DFT results

crystal  symmetry  system  method  remark  result
C11H11NO3  #2  -  r²SCAN+rVV10  -  energy above hull (E_hull) 193 meV atom⁻¹; cohesive energy per atom 5.02 eV per atom; crystallographic density Dx 1.45 g/cm^3
LaY2NC2  #164  -  HSE06 hybrid DFT  -  V/N 17 Å³ per atom
NiCu4Al5  C2/m  -  r2SCAN meta-GGA  -  bulk elastic modulus 134 GPa
Ba(BF4)F  #31  CB electrons  HSE06+SOC  -  largest ratio of power factor to scattering time at room temperature 3.1 ×10¹⁰ W/(m K² s); largest ratio of power factor to scattering time at 600 K 8.5 ×10¹⁰ W/(m K² s); largest ratio of power factor to scattering time at 900 K 15 ×10¹⁰ W/(m K² s)
C15 NbCr2  Fd-3m  -  r2SCAN meta-GGA  -  resistivity temperature coefficient α at room temperature 0.38 % per K; resistivity ρ at T = 77 K 6.9 μΩ·cm; resistivity of a 8 nm nanowire along the most favorable of the three axes at room temperature 71 μΩ·cm; current-weighted MFP at room temperature 2.3 nm; Drude relaxation time at room temperature 5.3 fs; electronic thermal conductivity from the Wiedemann–Franz law at room temperature 13 W/m-K
Ti3Ir2CuGa2Al  #38  -  r2SCAN meta-GGA  -  formation energy from the elements -0.7 eV per atom
CsCu2BiCl6  #148  -  DFT (PBEsol)  doubtful  directionally averaged hole effective mass (harmonic mean) 2.617 m_0
Tl2ZrBr5F  #107  -  r²SCAN+rVV10  -  conduction-band effective mass 1.50 m_0
Re(0001)/Ta3N5(110) (pseudobrookite structure)  -  -  r²SCAN+rVV10  this method failed its lab check  work of separation 2.19 J m-2; adhesion work (no more than twice the surface energy of the metal) 2.19 J m-2; Young's contact angle 109 deg
TaSn2  Fddd  -  r2SCAN meta-GGA  -  Fermi-level density of states 0.51 per eV per atom
MgPd2  #62  -  r2SCAN meta-GGA  -  EFG tensor eigenvalue Vzz for Mg 0.38 ×10²¹ V/m²; (Vxx − Vyy)/Vzz at the Mg site 0.55; absolute value of eQV_zz/h at the magnesium nucleus 1.81 MHz; position of the highest-frequency peak in the magnesium NQR spectrum 0.516 MHz
GaAl4P5  #36  temperature: 300, grain: 20  Boltzmann equation in PET-MAD, on a structure that the potential relaxed and DFT didn't  -  mean phonon thermal conductivity κph at room temperature and 20 nm grain size from the Boltzmann transport equation with a machine-learned interatomic potential 6.72 W/m-K
Hf3Zr4Co2  C2/m  -  r2SCAN meta-GGA  -  Fermi-level density of states 0.94 per eV per atom
Mg3HgO4  #31  -  r2SCAN meta-GGA  -  electron effective mass along [100] 0.31 m_0; electron effective mass along c 0.34 m_0; electron effective mass along b 0.37 m_0
Ca3PdZn  #11  -  r2SCAN meta-GGA  -  interband part of Im ε(ω) at a photon energy of 3 eV 4.5; interband part of Im ε(ω) at a photon energy of 5 eV 3.5
Na2Ge(OH)6  P-3  -  a learned potential, harmonic, on a structure that the potential relaxed and DFT didn't  -  lowest Γ-point optical phonon frequency from a machine-learned potential (negative if imaginary) 126 1/cm; ω_max(Γ) (MLIP, no LO-TO splitting) 3750 1/cm; lowest phonon frequency at cell-doubling wavevectors from a machine-learning potential (negative if imaginary) 62 1/cm; most negative phonon frequency (MLIP, 0 if no imaginary modes) 0 1/cm; maximum phonon frequency (machine-learning potential) 3790 1/cm; average vibrational frequency calculated with a machine-learned force field 912 1/cm
BaSrGaGeN  #11  -  HSE06+SOC  -  Seebeck coefficient S of the undoped material at room temperature 272 uV/K; Seebeck coefficient S of the undoped material at 600 K 158 uV/K; Seebeck coefficient S of the undoped material at 900 K 116 uV/K
CdSe(110) (F-43m)/Gd3GaO6(110) (Cmc2_1) stack  -  -  r²SCAN+rVV10 with HSE06 band edges  4f levels left out  hole barrier from CdSe into Gd3GaO6 1.24 eV; electron barrier from Gd3GaO6 into CdSe -2.70 eV
Y3NiIn2Ga3  #189  -  r2SCAN meta-GGA  -  single-crystal elastic constant C11 109 GPa; single-crystal elastic constant C12 58.6 GPa; single-crystal elastic constant C13 50.8 GPa; single-crystal elastic constant C33 136 GPa; single-crystal elastic constant C44 72.4 GPa
GaxAl1−xAs (x = 0.491)  #216  disordered solid solution  r2SCAN meta-GGA  -  formation energy from the elements -0.5 eV per atom
Co4NiGa5  #123  -  r2SCAN meta-GGA  -  maximum local spin magnetic moment μ_spin within a sphere 0.88 Bohr magnetons
Cs2CrSe3  #63  -  r²SCAN+rVV10  -  average Bader charge of Cs 0.78 e; average Bader charge of Cr 1.23 e; average Bader charge of Se -0.93 e
LuCuSi  #194  -  r²SCAN+SOC  -  DOS within ~0.2 eV of EF 0.345 states/eV per atom
BaZr4(PO4)6  R-3  at 300 K  r2SCAN meta-GGA  -  cubic-to-harmonic force ratio in percent at classical thermal displacements 13